First-principles data

## orthorhombic Mg3NbRh4 (space group Pmmm, no. 47)
DFT (r2SCAN) results
unscreened plasma energy of the conduction electrons: 3.77 eV
minimum unscreened plasma energy over polarizations: 3.25 eV
lowest plasmon energy ħω_pl: 14.61 eV
solar absorptance of an opaque sample: 42 %
fraction of daylight transmitted by a 10-nm-thick film: 19 %
spectral width of the indefinite-permittivity range: 0.00 eV

## tetragonal AgSn3Te4 (space group I4/mmm, no. 139)
r²SCAN+rVV10 results
unscreened plasma energy of the conduction electrons: 3.70 eV
minimum unscreened plasma energy over polarizations: 3.61 eV
lowest plasmon energy ħω_pl: 14.89 eV
plasmonic quality factor −ε1/ε2 at 633 nm: 0.08
solar absorptance of an opaque sample: 38 %
fraction of daylight transmitted by a 10-nm-thick film: 14 %

## tetragonal Pt2Au (space group I4/mmm, no. 139)
DFT (r2SCAN) results
unscreened plasma energy of the conduction electrons: 6.38 eV
minimum unscreened plasma energy over polarizations: 5.76 eV
plasmonic quality factor −ε1/ε2 at 633 nm: 0.86
solar absorptance of an opaque sample: 26 %
fraction of daylight transmitted by a 10-nm-thick film: 22 %
spectral width of the indefinite-permittivity range: 0.00 eV

## Ba2Ag3SnBi4 (space group P-4m2)
r²SCAN+rVV10 results
unscreened plasma energy of the conduction electrons: 3.98 eV
minimum unscreened plasma energy over polarizations: 0.84 eV
lowest plasmon energy ħω_pl: 10.60 eV
solar absorptance of an opaque sample: 46 %
fraction of daylight transmitted by a 10-nm-thick film: 24 %
spectral width of the indefinite-permittivity range: 0.49 eV